Calculated properties

Within DFT (r2SCAN), cubic AsB (space group F-43m, no. 216) (+0.8% strain applied along the [110] axis) is found to have a strain energy Es of 0.837 meV per atom and an axial stress under uniaxial loading (tensile positive) of 2.503 GPa.

Within PET-OMAD-S (machine-learned potential), AlGa2NP2 (space group I-4m2, no. 119) (ε_biax = -3.6% in the (001) plane) is found to have a strain energy Es of 20.34 meV per atom and a mean in-plane stress (negative in compression) of -5.595 GPa.

O6ScY3 (space group R-3, no. 148) (+2% strain along [11-20], no Poisson relaxation) was studied in DFT-PBEsol, where its strain energy Es equals 4.439 meV per atom and its axial stress under uniaxial loading (tensile positive) equals 5.064 GPa.

CoCrCu2O4 (space group C2/m, no. 12) ((001) biaxial strain, ε∥ = +2.4%, ε⊥ = 0) was studied in DFT-PBEsol (remark: doubtful), where its strain energy Es equals 11.56 meV per atom.

Hf2S6Zr (space group Cm, no. 8) (+2% strain along [100], no Poisson relaxation) was studied in DFT-PBEsol, where its strain energy Es equals 3.412 meV per atom and its axial stress under uniaxial loading (tensile positive) equals 2.476 GPa.

Within DFT (LDA), Cd3Mg3Se2Te4 (space group P3m1, no. 156) (ε_biax = -1% in the (0001) plane) is found to have a strain energy Es of 1.506 meV per atom and a mean in-plane stress (negative in compression) of -0.784 GPa.

Within DFT (r2SCAN), CaGaH5 (space group P2_1, no. 4) (ε_biax = +1% in the (001) plane) is found to have a strain energy Es of 0.513 meV per atom and a mean in-plane stress (negative in compression) of 0.775 GPa.

Within vdW-DF3-opt1, In4Ga2AlAs7 (space group C2) (+1.6% biaxial strain in the (001) plane) is found to have a strain energy Es of 3.807 meV per atom and a mean in-plane stress (negative in compression) of 1.563 GPa.

Within PET-OMat-S (machine-learned potential), As4In7PSb2 (space group R3m, no. 160) (ε_biax = +3% in the (10-10) plane) is found to have a strain energy Es of 14.05 meV per atom and a mean in-plane stress (negative in compression) of 2.349 GPa.

Within DFT (r2SCAN), CdMgS2 (space group P-4m2, no. 115) ((001) biaxial strain, ε∥ = -3.6%, ε⊥ = 0) is found to have a strain energy Es of 28.09 meV per atom and a mean in-plane stress (negative in compression) of -5.434 GPa.

Within DFT (r2SCAN), F6InLa (space group Fm-3m, no. 225) (ε_biax = +2% in the (001) plane) is found to have a strain energy Es of 10.24 meV per atom and a mean in-plane stress (negative in compression) of 3.634 GPa.

HfTe6Ti2 (space group P-31m, no. 162) (ε_biax = +1.2% in the (0001) plane) was studied in r2SCAN+D3(BJ), where its strain energy Es equals 2.377 meV per atom and its mean in-plane stress (negative in compression) equals 1.184 GPa.

Within DFT (LDA), Cu2GeS3TeZn (space group Cm, no. 8) ([001]–[010] shear strain: +1.5%) is found to have a strain energy Es of 0.531 meV per atom and a shearing stress of 0.579 GPa.

Within DFT (r2SCAN), Ca2F6Hg (space group Immm, no. 71) ((001) biaxial strain, ε∥ = +2.4%, ε⊥ = 0) is found to have a strain energy Es of 9.720 meV per atom and a mean in-plane stress (negative in compression) of 4.452 GPa.

Within PET-OMAD-S (machine-learned potential), AsCuHfSi (space group P4/nmm, no. 129) ([001]–[100] shear strain: +2.25%) is found to have a strain energy Es of 1.612 meV per atom and a shearing stress of 1.514 GPa.

Co2FeAl (space group Fm-3m) (+1.5% uniaxial strain along [111], other dimensions held) was studied in SevenNet-0 (machine-learned potential), where its strain energy Es equals 2.417 meV per atom and its axial stress under uniaxial loading (tensile positive) equals 4.357 GPa.